rhombohedral Na3Ca3ReO8 [R-3m] by r2SCAN → E_hull 47 meV/atom, cohesive energy 5.07 eV atom⁻¹, density 3.98 g/cm³, formation enthalpy with spin-orbit coupling -2.413 eV atom⁻¹
In2Ge2O7 [Fd-3m], interstitial O by r²SCAN with HSE06 band edges (remark: further charges may be stable) → (2+/0) level relative to the valence band maximum 0.99 eV, (2+/0) level's depth below the conduction band minimum 2.09 eV